A15 V3Au [Pm-3n, cubic]
functional: HSE06 hybrid DFT
electronic density of states near the Fermi level (within about 0.4 eV): 0.809 states/eV per atom

MgY3Cu8 [Cm], neutral Cu vacancy (site 4 of 4), 36-atom cell
functional: r2SCAN meta-GGA
electronic density of states near the Fermi level (within about 0.4 eV): 0.571 states/eV per atom

La5Zn3 [P4/mmm, tetragonal], gallium dopant on a zinc site (GaZn) (site 1 of 2), on 1 of 12 sublattice sites
functional: HSE06 hybrid DFT
electronic density of states near the Fermi level (within about 0.4 eV): 0.815 states/eV per atom

Ti2MnIr2CuGa2 [P-4m2], Sn substituting for Ga, 1 in 8
functional: r2SCAN+SOC
electronic density of states near the Fermi level (within about 0.4 eV): 0.338 states/eV per atom

RhCo5Al6 [P4/mmm, tetragonal], tin dopant on an aluminum site (SnAl) (site 1 of 3), on 1 of 24 sublattice sites
functional: DFT-LDA
electronic density of states near the Fermi level (within about 0.4 eV): 0.508 states/eV per atom
total spin magnetic moment of the cell: 0.009 μ_B
maximum atom-resolved spin moment: 0.004 μ_B

Ir3InB [Pm-3m, cubic], neutral indium vacancy (VIn), 40-atom supercell
functional: DFT (PBEsol)
electronic density of states near the Fermi level (within about 0.4 eV): 0.444 states/eV per atom

Fe6In2SnSb [P-6m2], no spin
functional: EV93
electronic density of states near the Fermi level (within about 0.4 eV): 2.062 states/eV per atom

ZrTi5C6 [P4/mmm, tetragonal]
functional: DFT-LDA
electronic density of states near the Fermi level (within about 0.4 eV): 0.169 states/eV per atom

Co2ZrSi2 [I4/mmm, tetragonal], palladium dopant on a cobalt site (PdCo), on 1 of 10 sublattice sites
functional: DFT-LDA
electronic density of states near the Fermi level (within about 0.4 eV): 0.608 states/eV per atom

MoAl [Fd-3m], Zn substituting for Al, 1 in 16
functional: HSE06 hybrid DFT
electronic density of states near the Fermi level (within about 0.4 eV): 0.306 states/eV per atom

TaRuRh2 [P4/mmm]
functional: mBEEF
electronic density of states near the Fermi level (within about 0.4 eV): 0.701 states/eV per atom

PdRhCo3 [Cmmm, orthorhombic]
functional: DFT-LDA
electronic density of states near the Fermi level (within about 0.4 eV): 1.399 states/eV per atom
degree of spin polarisation around EF: -28.54 %
maximum atom-resolved spin moment: 1.676 μ_B

TaFeCo4 [F-43m, cubic], neutral iron-on-cobalt antisite defect (FeCo), 24-atom supercell
functional: r2SCAN meta-GGA
electronic density of states near the Fermi level (within about 0.4 eV): 0.985 states/eV per atom
degree of spin polarisation around EF: -55.27 %
total spin magnetic moment of the cell: 35.37 μ_B
maximum atom-resolved spin moment: 2.995 μ_B

B2 CoGa [Pm-3m], Ni substituting for Ga, 1 in 16
functional: r2SCAN meta-GGA
electronic density of states near the Fermi level (within about 0.4 eV): 0.584 states/eV per atom

Ti4MoC5 [R-3m], Si substituting for C (site 1 of 3), 1 in 20
functional: HSE12s
electronic density of states near the Fermi level (within about 0.4 eV): 0.187 states/eV per atom

ZrNbCAs [P-3m1, trigonal], ordered, space group P-3m1, 15% unlike pairs
functional: r2SCAN-L
electronic density of states near the Fermi level (within about 0.4 eV): 0.369 states/eV per atom

Sc6SiGeC2 [Fm-3m]
functional: DFT (PBEsol)
electronic density of states near the Fermi level (within about 0.4 eV): 0.432 states/eV per atom
Hill shear modulus: 91.66 GPa
aggregate Young's modulus Y (VRH): 216.9 GPa
max. Γ phonon freq. (computed cell): 581.2 1/cm
enthalpy of mixing ΔH_mix from the Pm-3m end members Sc3SiC and Sc3GeC: 0.031 meV/atom
isotropic Poisson ratio (VRH): 0.183

Mg14InGa [P4/mmm], neutral N interstitial, 64-atom cell
functional: DFT (PBEsol)
remark: doubtful
electronic density of states near the Fermi level (within about 0.4 eV): 0.379 states/eV per atom

LaCoNi [P-6m2, hexagonal]
functional: HSE06 hybrid DFT
electronic density of states near the Fermi level (within about 0.4 eV): 0.431 states/eV per atom

BaFeP [P4/nmm, tetragonal]
functional: r2SCAN meta-GGA
electronic density of states near the Fermi level (within about 0.4 eV): 0.747 states/eV per atom

Sc5C [R-3m], P substituting for C, 1 in 4
functional: HSE06 hybrid DFT
electronic density of states near the Fermi level (within about 0.4 eV): 0.923 states/eV per atom

CuPtF6 [R-3, rhombohedral], bismuth dopant on a platinum site (BiPt), on 1 of 4 sublattice sites
functional: MVS
remark: doubtful: the run may have ended in a false, metastable or unconverged electronic or spin state
electronic density of states near the Fermi level (within about 0.4 eV): 0.295 states/eV per atom
degree of spin polarisation around EF: -70.32 %
total spin magnetic moment of the cell: 4.904 μ_B
maximum atom-resolved spin moment: 0.893 μ_B

Ti3VC2P2 [P-3m1]
functional: r2SCAN meta-GGA
electronic density of states near the Fermi level (within about 0.4 eV): 0.427 states/eV per atom

Ca2Cu2AsSb [P-6m2, hexagonal]
functional: r2SCAN meta-GGA
electronic density of states near the Fermi level (within about 0.4 eV): 0.214 states/eV per atom

Zr4FeNi [I422]
functional: HSE06 hybrid DFT
electronic density of states near the Fermi level (within about 0.4 eV): 0.707 states/eV per atom

Sr6AgPt [P-3, trigonal]
functional: DFT (PBEsol)
electronic density of states near the Fermi level (within about 0.4 eV): 0.772 states/eV per atom
energy relative to the R-3 ordering: 9.676 meV/atom

CdI2-type titanium ditelluride
functional: HSE12+SOC
electronic density of states near the Fermi level (within about 0.4 eV): 0.261 states/eV per atom

HfTe3 [P21/m]
functional: DFT-LDA
electronic density of states near the Fermi level (within about 0.4 eV): 0.338 states/eV per atom

Al4Zr2C5 [C2/m, monoclinic]
functional: DFT-LDA
electronic density of states near the Fermi level (within about 0.4 eV): 0.172 states/eV per atom

MnPd10 [C2/m]
functional: DFT (PBEsol)
electronic density of states near the Fermi level (within about 0.4 eV): 1.421 states/eV per atom
degree of spin polarisation around EF: 9.75 %
maximum atom-resolved spin moment: 3.791 μ_B

SrMoFeP2 [I-4m2, tetragonal], FM configuration
functional: HISS
electronic density of states near the Fermi level (within about 0.4 eV): 0.247 states/eV per atom
degree of spin polarisation around EF: 14.32 %
maximum atom-resolved spin moment: 2.785 μ_B

La5CuBi3 [P63/mcm, hexagonal], palladium dopant on a copper site (PdCu), on 1 of 4 sublattice sites
functional: r2SCAN meta-GGA
electronic density of states near the Fermi level (within about 0.4 eV): 1.003 states/eV per atom